DFT results

Compound & Symmetry & Method & Result \\
\hline
hexagonal Rh1 Sn1 Ti1 & P$\bar{6}$2m, no. 189 & r²SCAN & total DOS at the Fermi energy calculated with SOC 0.35 per eV per atom \\
cubic Cr1 Hf2 Ir1 & Fm$\bar{3}$m, no. 225 & r²SCAN & total DOS at the Fermi energy calculated with SOC 0.83 per eV per atom; cohesive energy including spin-orbit coupling 5.98 eV/atom \\
monoclinic La2 Sn4 Y3 & P2$_{1}$/c, no. 14 & r²SCAN & total DOS at the Fermi energy calculated with SOC 0.52 per eV per atom \\
orthorhombic ordered SrSn$_{0.5}$Ge$_{0.5}$ & Amm2, no. 38 & r²SCAN & total DOS at the Fermi energy calculated with SOC 0.32 per eV per atom \\
Ti4TaC5 & I4/m & r²SCAN & total DOS at the Fermi energy calculated with SOC 0.20 per eV per atom; cohesive energy including spin-orbit coupling 7.39 eV/atom \\
tetragonal mercuric selenide & P4$_{2}$/mnm, no. 136 & r2SCAN+rVV10 & total DOS at the Fermi energy calculated with SOC 0.009 per eV per atom \\
tetragonal Pt1 Ru1 Sc1 Sn1 & I$\bar{4}$m2, no. 119 & r²SCAN & total DOS at the Fermi energy calculated with SOC 0.25 per eV per atom \\
monoclinic Ag1 Pt1 Zn4 & C2/m, no. 12 & r²SCAN & total DOS at the Fermi energy calculated with SOC 0.25 per eV per atom \\
hexagonal Ir6 Sb3 Si1 Sr1 & P$\bar{6}$m2, no. 187 & r²SCAN & total DOS at the Fermi energy calculated with SOC 0.34 per eV per atom \\
rhombohedral Bi1 Hf2 P1 & R3m, no. 160 & r²SCAN & total DOS at the Fermi energy calculated with SOC 0.07 per eV per atom \\
Pt4Zn5Ga2 & P2/m & r²SCAN & total DOS at the Fermi energy calculated with SOC 0.26 per eV per atom \\
rhombohedral Au12 Cu6 Mn1 & R$\bar{3}$, no. 148 & r²SCAN & total DOS at the Fermi energy calculated with SOC 0.27 per eV per atom \\
rhombohedral Be1 Ce2 Ir3 & R$\bar{3}$m, no. 166 & r²SCAN & total DOS at the Fermi energy calculated with SOC 0.96 per eV per atom \\
tetragonal Bi1 Mg4 & I4/m, no. 87 & r²SCAN & total DOS at the Fermi energy calculated with SOC 0.32 per eV per atom \\
orthorhombic Co3 Mn4 Pt1 & Pmmm, no. 47 & r²SCAN & total DOS at the Fermi energy calculated with SOC 0.74 per eV per atom; cohesive energy including spin-orbit coupling 4.24 eV/atom \\
trigonal Mn1 O6 Te1 Tl1 & P312, no. 149 & r²SCAN & total DOS at the Fermi energy calculated with SOC 0.22 per eV per atom \\
tetragonal Hf1 Mg1 Ti1 & P4/nmm, no. 129 & r²SCAN & total DOS at the Fermi energy calculated with SOC 0.67 per eV per atom; cohesive energy including spin-orbit coupling 4.08 eV/atom \\
tetragonal Ga1 Sb1 Y2 Zr2 & I4mm, no. 107 & r²SCAN & total DOS at the Fermi energy calculated with SOC 0.85 per eV per atom \\
orthorhombic Ba2 Sn1 Zn5 & Cmcm, no. 63 & r²SCAN & total DOS at the Fermi energy calculated with SOC 0.59 per eV per atom \\
tetragonal Ge1 Ni2 Sb1 Ti2 & I$\bar{4}$2d, no. 122 & r²SCAN & total DOS at the Fermi energy calculated with SOC 0.55 per eV per atom \\
Hf3Rh2PdGaAl2 & Amm2 & r²SCAN & total DOS at the Fermi energy calculated with SOC 0.44 per eV per atom \\
Cr2PtN & Pmmn & r²SCAN & total DOS at the Fermi energy calculated with SOC 0.38 per eV per atom; cohesive energy including spin-orbit coupling 4.72 eV/atom \\
tetragonal Ag1 La2 Ni3 Sb4 & P$\bar{4}$m2, no. 115 & r²SCAN & total DOS at the Fermi energy calculated with SOC 0.36 per eV per atom \\
quaternary Heusler MnCoNiSn & F-43m & r²SCAN & total DOS at the Fermi energy calculated with SOC 0.23 per eV per atom \\